DFT results

When MgPb2SeTe2 in I4/mmm (on the lattice of Pb2CdSeTe2) is calculated with hybrid DFT (HSE06), the computed minimum direct band gap is 1.571 eV.
We ran DFT (r2SCAN) on melilite-type Ca2Ge2O7Zn and found that its Zn 3d PDOS per atom integrated over occupied states is 9.9, its centroid of the occupied Zn 3d PDOS (E_VBM = 0) is -3.44 eV, its Ge 4s PDOS per atom integrated over occupied states is 0.5, its centroid of the occupied Ge 4s PDOS (E_VBM = 0) is -6.65 eV, its Ge 4p PDOS per atom integrated over occupied states is 1.0 and its centroid of the occupied Ge 4p PDOS (E_VBM = 0) is -3.78 eV.
When CdHg3Se2Te2 in R3m (on the lattice of Hg3ZnSe2Te2) is calculated with PET-MAD-S 1.6 (machine-learned potential) (remark: without LO-TO splitting), the maximum zone-center phonon frequency (no LO-TO splitting) is 178 cm⁻¹.
We ran r²SCAN+rVV10 on C20H28N4NiO14 in P-1 and found that its computed direct band gap deformation potential ∂E_g,dir/∂ln V is 3.69 eV and its modulus of hydrostatic compression is 20.6 GPa.
We ran DFT (r2SCAN) on Fe5GaZn2 in I4/mmm and found that its Fe 3d PDOS per atom integrated over occupied states is 6.8, its band center ε_3d − E_F of occupied Fe states is -2.70 eV, its Zn 3d PDOS per atom integrated over occupied states is 9.9, its band center ε_3d − E_F of occupied Zn states is -7.66 eV, its Ga 4s PDOS per atom integrated over occupied states is 1.3 and its band center ε_4s − E_F of occupied Ga states is -7.54 eV.
When diyttrium tritelluride in Immm is calculated with a thermal average over PBEsol's bands (fitted to HSE06's), the HSE06 conductivity effective mass of electrons is 0.306 m0.
When Pd2PrSi2 in I4/mmm is calculated with DFT (r2SCAN), the color coordinate L* is 75, the CIELAB a* (+ red, − green) is 1, the b* coordinate in CIELAB colour space is 15 and the C* value in CIELAB color space is 15.
We ran DFT (r2SCAN) on GeLaRhY in Amm2 and found that its La 5d contribution to N(E_F) in states per eV per La atom is 0.73, its La 4f contribution to N(E_F) in states per eV per La atom is 0.077, its Y 4d contribution to N(E_F) in states per eV per Y atom is 0.75, its Rh 4d contribution to N(E_F) in states per eV per Rh atom is 0.33, its Ge 4s contribution to N(E_F) in states per eV per Ge atom is 0.010 and its Ge 4p contribution to N(E_F) in states per eV per Ge atom is 0.25.
When the BiInO6Te(2-1-12) surface in P312 is calculated with r²SCAN+rVV10, the surface energy per unit area is 1.04 J m⁻².
When O6SeY2 in I-42m is calculated with PET-MAD-S 1.6 (machine-learned potential), the volume is 13.5 Å^3/atom.
We ran DFT (r2SCAN) on a self-trapped electron in Cu6Zn3Sn3Se4S8 in Cm (remark: no self-trapped carrier was found) and found that its polaron self-trapping energy is 0.00 eV.
When GeMgO8P2 in C2/m is calculated with DFT (PBEsol) (remark: without LO-TO splitting), the maximum zone-center phonon frequency (no LO-TO splitting) is 1206 cm⁻¹.
We ran DFT (r2SCAN) on NpSi in Pnma and found that its reflectance (λ = 450 nm) is 44 %, its reflectance (λ = 550 nm) is 45 %, its reflectance (λ = 633 nm) is 45 % and its reflectance (λ = 650 nm) is 46 %.
We ran DFT (r2SCAN) on LaCrFeP2 in I-4m2 and found that its density of states at the Fermi energy is 0.28 per eV per atom.
When AlSe3Y in Ama2 is calculated with hybrid DFT (HSE06), the computed lowest direct bandgap is 2.72 eV.
We ran r²SCAN with HSE06 band edges on the lutetium self-interstitial in Lu2O11Ti4 in C2/c (remark: further charges may be stable) and found that its emission FWHM at room temperature for hole capture in charge state +2 is 0.57 eV.
We ran DFT (r2SCAN) on Ca2Ni3P4Ru in P-4m2 and found that its 11 component of the elastic stiffness tensor in Voigt notation is 185 GPa, its 12 component of the elastic stiffness tensor in Voigt notation is 89.5 GPa, its 13 component of the elastic stiffness tensor in Voigt notation is 98.3 GPa, its 33 component of the elastic stiffness tensor in Voigt notation is 226 GPa, its 44 component of the elastic stiffness tensor in Voigt notation is 72.5 GPa and its 66 component of the elastic stiffness tensor in Voigt notation is 50.6 GPa.
When GeZnZr in I4/mmm is calculated with DFT (r2SCAN), the unscreened Drude plasma frequency ħω_p is 4.16 eV, the lowest of the three principal unscreened plasma energies is 3.09 eV, the lowest plasmon frequency is 16.76 eV, the solar absorptance at zero transmittance is 48 %, the fraction of daylight transmitted by a 10-nm-thick film is 26 % and the width of the hyperbolic region is 0.00 eV.
When rock-salt yttrium monoantimonide is calculated with optB86b-vdW, the isotropic shear modulus is 38.9 GPa, the tensile modulus (isotropic) is 94.0 GPa and the C11 is 151 GPa.
We ran HISS on the MgN4Zr3(100) surface in I4/mmm (9.0 Å film) (remark: doubtful) and found that its vacuum work function is 1.90 eV.
We ran r²SCANh on Li2CuVO4 in Pna21 and found that its computed bandgap is 2.33 eV.
We ran DFT (r2SCAN) on AlAuCu4 in C2/m and found that its V_zz(Al) is 0.74 ×10²¹ V/m², its asymmetry parameter of the electric field gradient at Al is 0.08, its magnitude of e²qQ/h at the Al site is 2.62 MHz and its highest-frequency Al NQR line is 0.784 MHz.
When Cu3Mo2O9 in P-1 is calculated with r²SCAN+U, the bulk elastic modulus is 40 GPa.
When Br4Cs2Mg in P2_1/m is calculated with r²SCAN+rVV10 shifted to the HSE06 gap, the E_onset (direct absorption, α = 1/μm) is 5.68 eV, the computed absorption threshold measured from the band-gap energy is 0.29 eV, the E_onset (direct absorption, α = 10/μm) is 6.59 eV, the direct absorption coefficient at 589 nm is 0.00 per μm and the ideal solar conversion efficiency of a 0.5 micron thick PV cell without phonon-assisted absorption is 0.0 %.